Simulation summary

Task: estimate the r²SCAN result for La$_3$RhSn$_3$ (C2/m, monoclinic).
Answer: ΔE$_{hull}$ 33 meV/atom, cohesive energy E$_c$ 4.75 eV/atom, electronic DOS g(E$_F$) 0.60 per eV per atom, unenhanced Sommerfeld coefficient γ 9.94 mJ/(mol K²), crystallographic density D$_x$ 7.24 g cm⁻³ and formation energy with SOC -0.896 eV/atom

Q: What does r²SCAN give for MoRuTi$_6$ (I4/mmm, tetragonal)?
A: The ΔE$_{hull}$ is 50 meV/atom, the cohesive energy E$_c$ is 5.20 eV/atom, the electronic DOS g(E$_F$) is 0.83 per eV per atom, the unenhanced Sommerfeld coefficient γ is 15.76 mJ/(mol K²) and the crystallographic density D$_x$ is 6.17 g cm⁻³.

Task: estimate the r²SCAN result for Ge$_2$NV$_4$ (Pbam, orthorhombic).
Answer: ΔE$_{hull}$ 35 meV/atom, cohesive energy E$_c$ 5.13 eV/atom, electronic DOS g(E$_F$) 0.49 per eV per atom, unenhanced Sommerfeld coefficient γ 8.05 mJ/(mol K²) and crystallographic density D$_x$ 6.80 g cm⁻³

Task: estimate the r²SCAN result for CoTi4S8 (C2/m).
Answer: ΔE$_{hull}$ 0.0 meV/atom, cohesive energy E$_c$ 5.05 eV/atom, electronic DOS g(E$_F$) 0.30 per eV per atom, unenhanced Sommerfeld coefficient γ 9.2 mJ/(mol K²) and crystallographic density D$_x$ 3.67 g cm⁻³

Task: estimate the r²SCAN result for MgSr$_7$ (Fm$\bar{3}$m, cubic).
Answer: ΔE$_{hull}$ 64 meV/atom, cohesive energy E$_c$ 1.74 eV/atom, electronic DOS g(E$_F$) 1.21 per eV per atom, unenhanced Sommerfeld coefficient γ 22.80 mJ/(mol K²) and crystallographic density D$_x$ 2.55 g cm⁻³

Q: What does r²SCAN give for As$_2$BaNi$_4$ (Cmmm, orthorhombic)?
A: The ΔE$_{hull}$ is 67 meV/atom, the cohesive energy E$_c$ is 4.25 eV/atom, the electronic DOS g(E$_F$) is 0.76 per eV per atom, the unenhanced Sommerfeld coefficient γ is 12.53 mJ/(mol K²) and the crystallographic density D$_x$ is 7.24 g cm⁻³.

Q: What does r²SCAN give for Zr4N3 (C2/m)?
A: The ΔE$_{hull}$ is 45 meV/atom, the cohesive energy E$_c$ is 6.97 eV/atom, the electronic DOS g(E$_F$) is 0.35 per eV per atom, the unenhanced Sommerfeld coefficient γ is 5.88 mJ/(mol K²) and the crystallographic density D$_x$ is 6.96 g cm⁻³.

Q: What does r²SCAN give for Au$_2$Hf$_2$Mg (P4/mbm, tetragonal)?
A: The ΔE$_{hull}$ is 59 meV/atom, the cohesive energy E$_c$ is 4.72 eV/atom, the electronic DOS g(E$_F$) is 0.51 per eV per atom, the unenhanced Sommerfeld coefficient γ is 6.05 mJ/(mol K²), the crystallographic density D$_x$ is 12.85 g cm⁻³ and the formation energy with SOC is -0.514 eV/atom.